DFT results

Formula; Symmetry; Functional; Remark; Magnetic moment per formula unit [μB]
CsCr3H10; C2/m; r²SCAN; -; 0.00
Nb4CrFeB4; P4/m; PBEsol; another spin order may be lower; 1.63
RbVBr3; P6_3/mmc; PBEsol; not the ground state; 3.0
SrAg2CuF8; I-4; LDA; another spin order may be lower; 0.8
NaLiZnS2; Amm2; r²SCAN; -; 0.00
Cr3NiPb4; P-3m1; LDA; "doubtful; another spin order may be lower"; 3.78
NaNdO2; I4_1/amd; r²SCAN; 4f moments left out; 0.00
VMn2Si; Fm-3m; r²SCAN; doubtful; 4.73
NaTaW3O12; R-3c; HSE06; -; 0.00
MnP2O8; C2/c; r2SCAN+U; -; 0.00
Ti4WCu3; P4/mmm; OFR2; another spin order may be lower; 2.20
TiNbO4; Cmmm; r2SCAN+U; -; 0.98
Co2GaGe; Fm-3m; r²SCAN; -; 1.41
TbCuGa; Pnma; PBE; 4f moments left out; 0.00
Cu2HfO4; R-3m; r²SCAN; the magnetic order is undecided; 0.46
K2Mn3FeSb4; Cmme; r²SCAN; -; 0.00
Ta3TiV2Cu2; Pmm2; PBEsol; another spin order may be lower; 0.81
GdTlS2; R-3m; MS-B86bl; other calculations of this phase find no net moment; 7.0
orthorhombic dicalcium silicide; -; r2SCAN+rVV10; -; 0.00
D03 FeCo3; -; r²SCAN; -; 8.57
Mo2Be17; P63/mmc; r²SCAN; -; 0.00
RbIrBiO6; P312; SCAN; -; 0.00
Ti4AgGa7Al4; Pmmm; r²SCAN; -; 0.00
YCo2GeAs; Fmm2; optB86b-vdW; another spin order may be lower; 1.25
Ti3Nb2B2; Cmmm; r²SCAN; -; 0.00
CsZnBrCl3; P1; r²SCAN; -; 0.00
Li2SnSb2; I-42d; r²SCAN; -; 0.00
SmRh2; Fd-3m; r2SCAN+D4; 4f moments left out; 0.00
GdAgO2; P6_3/mmc; PBEsol+SOC; other calculations of this phase find no net moment; 6.95
TiRuNi3Co3; Amm2; PBEsol+SOC; another spin order may be lower; 5.68
Sc2Ru3Co; R-3m; HSE06; doubtful: the cells may be in different spin or electronic states, so their differences needn't come from the stated change; 0.51
Co3Ni5; P2/m; LDA; -; 7.94